Calculated properties

Hf4Ni4BiSb3 (space group Amm2) / r2SCAN+rVV10 / volume of the conventional unit cell (24 atoms): 501.2 Å³
AlBN2 (space group P-3m1) / LDA / cell volume V: 90.59 Å³ / number of formula units Z: 2
LiN3 (space group C2/m) / r2SCAN / volume of the unit cell: 85.76 Å³ / number of formula units Z: 2
In3GaN2As2 (space group P-4m2) / PET-OMAD-S (machine-learned potential) / conventional cell volume: 319.4 Å³ / number of atoms in the cell: 16 / volume per atom: 19.96 Å³
Sn2Te5 (space group C2/m) / r2SCAN+rVV10 / unit cell volume (14 atoms): 490.0 Å³
K3La3ZrO8 (space group R-3m) / r2SCAN / unit cell volume (hexagonal axes, Z = 3): 842.0 Å³
Mg8S5Se3 (space group P3m1) / WC / cell volume: 390.6 Å³ / number of atoms in the cell: 16
ZnGaSnBi3 (space group Imm2) / PBEsol / unit cell volume: 401.2 Å³ / number of atoms in the cell: 12 / volume per atom: 33.43 Å³